Simulation summary

trigonal SnMgO₂ [P3m1, no. 156] / DFT (PBEsol) / unit-cell volume 240.5 Å³ / number of formula units Z 4
Mo3Ir [Pm-3n] / DFT (PBEsol) / unit-cell volume 120.3 Å³ / number of atoms in the cell 8
orthorhombic AGS / DFT (r2SCAN) / unit-cell volume 345.5 Å³ / number of formula units Z 4 / volume per atom 21.59 Å³
cubic U₃CdRb₄O₁₂ [Im-3m, no. 229] / DFT (r2SCAN) / unit-cell volume 645.6 Å³ / number of formula units Z 2
monoclinic V₂Cu₃O₆ [C2/m, no. 12] / r²SCAN+U / unit-cell volume 233.0 Å³ / number of formula units Z 2 / volume per atom 10.59 Å³
CuSi [Pm-3m] / DFT (LDA) / unit-cell volume 25.41 Å³ / number of atoms in the cell 2
monoclinic AuAg₂K₃F₆ [C2/m, no. 12] / DFT (r2SCAN) / unit-cell volume 506.4 Å³ / number of atoms in the cell 24
orthorhombic MgCuIr₂ [Cmm2, no. 35] / DFT (r2SCAN) / unit-cell volume 114.9 Å³ / number of formula units Z 2
CoB [P63/mmc] / LAK / unit-cell volume 32.86 Å³ / number of formula units Z 2
orthorhombic strontium titanium oxide [Amm2, no. 38] / DFT (r2SCAN) / unit-cell volume 119.6 Å³ / number of formula units Z 2
orthorhombic CaSrGeO₄ [Cmcm, no. 63] / rigid-ion Morse (force field) / unit-cell volume (28 atoms) 348.5 Å³ / volume per atom 12.45 Å³
monoclinic USc₂Tl₃Te₆ [C2/m, no. 12] / r²SCAN+rVV10 / unit-cell volume 784.3 Å³ / number of atoms in the cell 24 / volume per atom 32.68 Å³
La2MgNiO6 [C2/m] / r²SCAN+U+rVV10 / unit-cell volume (20 atoms) 225.6 Å³
tetragonal NbTaHf [I4mm, no. 107] / hybrid DFT (HSE06) / unit-cell volume (6 atoms) 117.8 Å³
orthorhombic Pt₄MoNb [Pmmm, no. 47] / DFT (r2SCAN) / unit-cell volume (6 atoms) 92.76 Å³ / volume per atom 15.46 Å³
rhombohedral ordered Mg₀.₅Cd₀.₅S [R3m, no. 160] / DFT (r2SCAN) / unit-cell volume (hexagonal axes, 12 atoms) 287.8 Å³ / volume per atom 23.98 Å³